Computed values

| Compound | Space group | Case | Theory | Result |
|---|---|---|---|---|
| Ti2VSi3 | Amm2 | - | hybrid DFT (HSE06) | lowest zone-centre optic mode frequency (negative when imaginary) 172.3 cm-1 |
| wurtzite BP | P63mc | -1.2% [0001] uniaxial strain | SOGGA11 | energy relative to the unstrained structure 2.529 meV/atom; uniaxial stress (+ tensile, − compressive) -5.769 GPa |
| trigonal KYCdBr6 | P-31c | - | r²SCAN+rVV10 | average atomic basin volume of potassium from Bader analysis 22.1 Å^3; average atomic basin volume of yttrium from Bader analysis 14.8 Å^3; average atomic basin volume of cadmium from Bader analysis 17.0 Å^3; average atomic basin volume of bromine from Bader analysis 41.4 Å^3 |
| Ir(111) deposited on β-gallia-structured Al2O3(100) | - | - | r²SCAN+rVV10 with HSE06 band edges | electron Schottky barrier 3.44 eV |
| orthorhombic BaPd | Cmcm | - | DFT (r2SCAN) | density of states at the Fermi level 0.14 per eV per atom |
| triclinic Fe5Co2 | P-1 | - | DFT (r2SCAN) | ΔH_f -0.10 eV per atom |
| orthorhombic ZrTa2C2 | Immm | - | DFT (r2SCAN) | main component V_zz of the EFG tensor at Zr 12.2 ×10²¹ V/m²; electric field gradient asymmetry η at the zirconium nucleus 0.09; size of the Zr NMR quadrupolar coupling C_Q 51.8 MHz; highest-frequency Zr NQR line 15.5 MHz; main component V_zz of the EFG tensor at Ta -31.5 ×10²¹ V/m²; electric field gradient asymmetry η at the tantalum nucleus 0.39 |
| orthorhombic Mg6Sn2Ge (001) surface | Immm | top layer half a plane of Mg2Ge, then Mg2Sn, from the bulk band edges | hybrid DFT (HSE06) | surface EA 3.26 eV |
| orthorhombic RhPTe | Pbca | - | DFT (r2SCAN) | one-dimensional r.m.s. amplitude of vibration of rhodium atoms at 0 K 0.031 Å; one-dimensional r.m.s. amplitude of vibration of phosphorus atoms at 0 K 0.043 Å; one-dimensional r.m.s. amplitude of vibration of tellurium atoms at 0 K 0.031 Å |
| orthorhombic Sc3ON2 | Immm | - | DFT (r2SCAN) | 400–700 nm absorption cross section per volume of a sphere in water in the small-particle limit 17 μm²/μm³; 700–1350 nm absorption cross section per volume of a sphere in water in the small-particle limit 33 μm²/μm³ |
| TaO(AsO4) | Pnma | - | DFT (r2SCAN) | b-axis electron effective mass 0.33 m_0; electron mass parallel to the c-axis 6.7 m_0; electron effective mass along [100] 45 m_0 |
| K3GdCl6 | R-3 | - | r²SCAN+rVV10 shifted to the HSE06 gap | static refractive index n(0) 1.55; electronic contribution to the dielectric constant 2.42; refractive index at 589 nm 1.57; long-wavelength birefringence 0.000; Δn at 589 nm 0.001; Abbe coefficient 55 |
| rutile SnO2 | P42/mnm | Va_O-Ga_Sn associate | PBE0 | (2+/+) charge transition level above the VBM 0.49 eV |
| orthorhombic LaNi2In | Pmma | - | DFT (r2SCAN) | colour parameter L* 79; color coordinate a* -2; CIE 1976 b* coordinate 1; metric chroma C*_ab 3 |
| monoclinic CaCuVTe3 | P21/m | - | r²SCAN+rVV10 | size of the Cu NMR quadrupolar coupling C_Q 6.46 MHz; highest-frequency Cu NQR line 3.27 MHz; main component V_zz of the EFG tensor at V 1.94 ×10²¹ V/m²; electric field gradient asymmetry η at the vanadium nucleus 0.59; size of the V NMR quadrupolar coupling C_Q 2.44 MHz; highest-frequency V NQR line 0.504 MHz |
| hexagonal BN | P63/mmc | - | r²SCAN+rVV10 | m_n* parallel to the (001) plane 0.42 m_0; electron mass parallel to the c-axis 0.81 m_0 |